First-principles data

AgF2MnSe (#123); r2SCAN meta-GGA; net magnetic moment 0.87 μB/atom
Lu4FeCo3C4 (P-4m2); r2SCAN meta-GGA; shear modulus 72 GPa; Young's modulus 183 GPa
Sc2AgHg (Fm-3m); r2SCAN meta-GGA; net magnetic moment 0.00 μB/atom
SrSiO3 (P-1); r2SCAN meta-GGA; strongest infrared line 944 cm-1; strongest infrared line's intensity 440 km/mol; total infrared intensity 3001 km/mol; highest polar longitudinal frequency 1085 cm-1
Pt2CuIn (I4/mmm); r2SCAN meta-GGA; formation energy -0.44 eV/atom
LaNi in contact with a-HfSiO4; r2SCAN meta-GGA (remark: a learned potential made the glass; this method failed a lab check: effective work function on HfO₂); effective work function 3.72 eV
IrS2Se3Y6 (#12); r2SCAN meta-GGA; colour CIELAB (L*) 59; colour CIELAB (a*) 6; colour CIELAB (b*) 7; colour CIELAB (C*) 9
MnNb2 (001) surface (#136); r2SCAN meta-GGA; surface energy 2.40 J/m2
MnPt7Sb2 (#139); r2SCAN meta-GGA; states at Fermi level with spin-orbit coupling 0.44 per eV per atom
BaCCoF2O3 (#173); r2SCAN+U; quadrupole coupling size (O) 7.10 MHz; highest NQR line (O) 2.01 MHz
Ba6S2Se3Te (#12), negative charge carriers (e⁻); HSE06+SOC; Seebeck coefficient at 300 K (doping 1e+18 per cm³) -492 μV/K; Seebeck coefficient at 300 K (doping 1e+19 per cm³) -297 μV/K; Seebeck coefficient at 300 K (doping 1e+20 per cm³) -124 μV/K; Seebeck coefficient at 300 K (doping 1e+21 per cm³) -29 μV/K
CaAu2In4 (Cmmm); r2SCAN meta-GGA; states at the Fermi level 0.29 per eV per atom
BeLa2Sb4 (#115); r2SCAN+rVV10; wavelength (dip in reflectance) 500 nm; reflectance (dip in reflectance) 41 %
Ba2Ca2H5RbS4Sr2 (#139); r2SCAN meta-GGA; volume 23.4 Å³/atom
interface of Ge with AlAs grown on Ge(110); HSE06+SOC (remark: this method failed a lab check: barrier for electrons); electron barrier from the first layer into the second -0.006 eV; vs measured: the interface of Ge with AlAs: conduction band offset 0.55 eV (AlAs's edge is the higher, 300 K)
MgAg2Cu (I4/mmm), -1.2% biaxial strain in the (110) plane; HSE12s; computed band gap 0.00 eV
ErNaSe2 (0001) surface (#166), top layer a half layer of Na, then Se, from the bulk band edges; HSE06 hybrid DFT (remark: 4f levels left out); surface ionization energy 3.52 eV
AgAl3PtRu (#38), fixed RuPtCuAl3 cell; r2SCAN meta-GGA; mean distance to the nearest neighbour 2.505 Å; mean distance from the Ag site to its 12 nearest neighbours 2.711 Å
Co12Hf2Si7 (#174); r2SCAN meta-GGA; computed band gap with spin-orbit coupling 0.00 eV
Li8Nb7O24Ta (#146), Ti-for-Ta substitution, under the most favorable growth conditions for the defect; r2SCAN with HSE06 band edges (remark: further charges may be stable); formation energy with Fermi level in mid gap 0.52 eV
NiSb4Te7 (#164); rev-vdW-DF2; volume 29.7 Å³/atom
V2PdAuS4 (P312), -0.5% uniaxial strain along [0001]; PBEsol+DMFT; largest lasting moment of a d shell in the paramagnet 0.273 μB; largest instantaneous moment of a d shell 1.817 μB; mass enhancement of the quasiparticles 1.274
4H-silicon carbide, Sc–Mg defect pair (Sc_Si–Mg_Si); HSE06 hybrid DFT (remark: shallow levels aren't counted); highest stable charge 1 e; lowest stable charge -3 e
InO6RuSr2 (#14); r2SCAN meta-GGA; bulk modulus 160 GPa
F6FeGe (#2); r2SCAN+U; electron density of states mass 0.61 m_e; effective density of conduction states at 300 K 1.2e+19 per cm³; distance to the next conduction band of its spin 0.44 eV; hole density of states mass 29 m_e; effective density of valence states at 300 K 3.9e+21 per cm³; distance to the next valence band of its spin 2.00 eV
Bi6O12Zr (#148); r2SCAN meta-GGA; electrons per atom (filled shells, O 2p) 5.0; band centre from the Fermi level (filled shells, O 2p) -2.59 eV
O5TeZn2 (#15), 300 K; r2SCAN meta-GGA; cubic forces at classical thermal displacements percent of harmonic 14; four phonon percent of heat carrying phonons scattering 16; tunnelling percent of conductivity 14
Br6Li2Zr (#162); r2SCAN+rVV10; field gradient Vzz (Li) -0.006 ×10²¹ V/m²; field gradient's asymmetry (Li) 0.00; quadrupole coupling size (Li) 0.0059 MHz; highest NQR line (Li) 0.0029 MHz; field gradient Vzz (Zr) 0.176 ×10²¹ V/m²; field gradient's asymmetry (Zr) 0.00
Ga2MgMnO6 (#146); r2SCAN+U shifted to the HSE06 gap; onset of direct absorption at 1 per μm 4.24 eV; computed onset above band gap 0.12 eV; onset of direct absorption at 10 per μm 4.38 eV; direct absorption at 589 nm 0.00 per μm; efficiency of an ideal solar cell 0.5 μm thick by direct absorption 0.0 %
CoHfSc2 (#63); r2SCAN meta-GGA; field gradient Vzz (Sc) -2.55 ×10²¹ V/m²; field gradient's asymmetry (Sc) 0.04; quadrupole coupling size (Sc) 13.6 MHz; highest NQR line (Sc) 2.91 MHz; field gradient Vzz (Hf) -14.6 ×10²¹ V/m²; field gradient's asymmetry (Hf) 0.53
As in place of Si at the interface of Ag(111) on Si(111), 1.95×10¹⁴ per cm²; HSE06 hybrid DFT (remark: an idealized interface; the same calculation in r2SCAN failed its lab check); shift of the electron barrier (doped less clean) -0.19 eV
CaSi (Pnma); r2SCAN meta-GGA; unscreened plasma energy of free electrons 2.21 eV; least unscreened plasma energy over polarisations 1.64 eV; lowest plasmon 13.05 eV; interband onset 0.41 eV; sunlight absorbed by an opaque piece 61 %; daylight through a 10 nm film 26 %